First-principles data

Task: estimate the GGA-PBEsol result for V2CdO6 (C2/m).
Answer: volume of the conventional unit cell (18 atoms) 250.7 Å³

Task: estimate the r²SCAN result for Zn2AuLa (Cmcm).
Answer: volume of the conventional unit cell (16 atoms) 328.6 Å³

Task: estimate the r²SCAN result for CrNb3 (P4/mmm).
Answer: volume of the conventional unit cell 65.35 Å³, number of atoms in the cell 4 and volume per atom 16.34 Å³

Q: What does GGA-PBEsol give for TlAlPAs (R3m)?
A: The volume of the conventional unit cell (hexagonal axes, Z = 3) is 298.5 Å³.

Task: estimate the r2SCAN+D3(BJ) result for HfZrMoS6 (P312) (remark: doubtful: the cells may be in different spin or electronic states, so their differences needn't come from the stated change).
Answer: volume of the conventional unit cell 184.2 Å³ and number of atoms in the cell 9

Q: What does r²SCAN give for HfNaON (R-3m)?
A: The volume of the conventional unit cell (hexagonal axes) is 300.7 Å³ and the number of formula units Z is 6.

Q: What does r²SCAN give for Al3AsSb2 (I-4m2)?
A: The volume of the conventional unit cell (Z = 2) is 325.9 Å³.

Task: estimate the PET-OMat-S (machine-learned potential) result for Ir4GeSi3 (R3).
Answer: volume of the conventional unit cell (hexagonal axes) 335.2 Å³ and number of atoms in the cell 24

Q: What does r2SCAN+SOC give for PtCaGe (P6_3/mmc)?
A: The volume of the conventional unit cell is 128.4 Å³ and the number of atoms in the cell is 6.

Task: estimate the PET-OMAD-S (machine-learned potential) result for ZnLiP (P6_3mc).
Answer: volume of the conventional unit cell (6 atoms) 87.98 Å³

Q: What does rVV10 give for Ti2ZrS2Se4 (P3m1)?
A: The volume of the conventional unit cell is 204.7 Å³ and the number of formula units Z is 1.

Task: estimate the AM05 result for ordered Hg0.25Mg0.75S0.5Se0.5 (Cmm2).
Answer: volume of the conventional unit cell (16 atoms) 405.7 Å³